Calculated properties

Cu₃O₁₂Ra₄Te in #12 / DFT-r2SCAN / volumetric mass density 7.75 g/cc / E_compound − E_competing phases 54 meV/atom / E_coh 4.39 eV atom⁻¹
YbLu2Te4 in C2/m / r2SCAN+rVV10 / volumetric mass density 7.60 g/cc / E_compound − E_competing phases -2 meV/atom / E_coh 4.70 eV atom⁻¹ / total density of states (TDOS) at E_F 0.34 per eV per atom
Cl₃KMn in #182 / r2SCAN+U / volumetric mass density 2.21 g/cc; vs lab value: Cl3KMn (tetragonal perovskite): density = 2.67 g/cm³ (flotation in toluene)
Au₄Ge₄LiMg₃ in #215 / DFT-r2SCAN / volumetric mass density 8.27 g/cc / E_compound − E_competing phases 63 meV/atom / E_coh 3.33 eV atom⁻¹ / total density of states (TDOS) at E_F 0.35 per eV per atom